Computed values

When LaIr intermetallic [R3̄m] is calculated with MS-PBEl, the mean atomic volume is 30.7 Å³ per atom.